First-principles data

Ni9MoSc2 (P4/mmm, #123) by DFT-r2SCAN → shortest Mo–Ni bond length 2.50 angstrom, closest Ni–Ni contact distance 2.50 angstrom, shortest Sc–Ni bond length 2.56 angstrom
Pt2PdMgO6 (Cmmm, #65) by DFT-r2SCAN → shortest Pd–O bond length 1.97 angstrom, shortest Pt–O bond length 2.01 angstrom, shortest Mg–O bond length 2.16 angstrom
Ti6Ir5Pd (C2/m) by DFT-r2SCAN → shortest Ti–Ir bond length 2.63 angstrom, shortest Ti–Pd bond length 2.71 angstrom
In3LaSe6 (P21/m, #11) by r2SCAN+rVV10 → shortest In–Se bond length 2.67 angstrom, shortest La–Se bond length 2.99 angstrom
Mo4Gd4O11 (Pbam, #55) by r2SCAN+U → shortest Mo–O bond length 2.03 angstrom, shortest Gd–O bond length 2.28 angstrom
C14H8N2O2 (P21/c) by r2SCAN+rVV10 → shortest C–H bond length 1.08 angstrom, shortest C–N bond length 1.30 angstrom, shortest C–O bond length 1.36 angstrom
Li2SrZrO4 (I-42m) by DFT-r2SCAN → shortest Zr–O bond length 1.98 angstrom, shortest Li–O bond length 2.03 angstrom, shortest Sr–O bond length 2.50 angstrom
GaAgTeSe (I212121, #24) by r2SCAN+rVV10 → shortest Ga–Se bond length 2.44 angstrom, shortest Ga–Te bond length 2.60 angstrom, shortest Ag–Se bond length 2.67 angstrom
C15 NbCo2 (Fd-3m) by DFT-r2SCAN → closest Co–Co contact distance 2.40 angstrom, shortest Nb–Co bond length 2.81 angstrom
LiAc3Ti2O9 (P-3m1) by DFT-r2SCAN → shortest Ti–O bond length 1.87 angstrom, shortest Li–O bond length 2.05 angstrom, shortest Ac–O bond length 2.78 angstrom
CaC4O4 (I41/amd) by DFT-r2SCAN → closest C–C contact distance 1.21 angstrom, shortest C–O bond length 1.26 angstrom, shortest Ca–O bond length 2.35 angstrom
neodymium dititanate (Nd2Ti2O7) (P21, #4) by DFT-r2SCAN → shortest Ti–O bond length 1.76 angstrom, shortest Nd–O bond length 2.32 angstrom
CaNa2AsF (P4/mmm, #123) by DFT-r2SCAN → shortest Na–F bond length 2.22 angstrom, shortest Ca–F bond length 2.41 angstrom, shortest Ca–As bond length 3.13 angstrom
CaPd3Sb2 (C2/m) by DFT-r2SCAN → shortest Pd–Sb bond length 2.60 angstrom, shortest Ca–Pd bond length 3.15 angstrom
AlSc4GeN2 (P-6m2, #187) by DFT-r2SCAN → shortest Sc–N bond length 2.22 angstrom, shortest Sc–Ge bond length 2.86 angstrom, shortest Sc–Al bond length 3.02 angstrom
ZnAg2GeTe4 (I-42m, #121) by r2SCAN+rVV10 → shortest Ge–Te bond length 2.63 angstrom, shortest Zn–Te bond length 2.67 angstrom, shortest Ag–Te bond length 2.74 angstrom